compound, space group, theory, plasma frequency [eV], rms Fermi velocity [×10⁵ m/s], resistivity times mean free path [×10⁻¹⁶ Ω m²], lowest plasma frequency [eV], highest plasma frequency [eV], resistivity times mean free path along best axis [×10⁻¹⁶ Ω m²]
Ca2MgSn8, P4/mmm, r2SCAN, 5.84, 9.03, 14.2, 5.37, 6.06, 13.7
Ra3EuTa2O9, P-3m1, r2SCAN, 0.52, 1.25, 343, 0.51, 0.54, 336
Sc5Ru4Pt, P4/mmm, r2SCAN, 5.70, 6.25, 10.3, 5.46, 5.82, 9.73
In4AlS6, Cc, r2SCAN+rVV10, 1.68, 4.29, 74.9, 0.31, 2.45, 35.0